## Cu2GeSb2S6 (I-42m)
optB86b-vdW, from the elastic constants results
polycrystalline P-wave velocity V_P: 3.40 km/s
polycrystalline transverse sound velocity: 1.86 km/s
Debye characteristic temperature from elastic data: 208 K

## Al2Si2O7 (P-1)
r²SCAN, from the elastic constants results
polycrystalline P-wave velocity V_P: 9.20 km/s
polycrystalline transverse sound velocity: 5.26 km/s
Debye characteristic temperature from elastic data: 790 K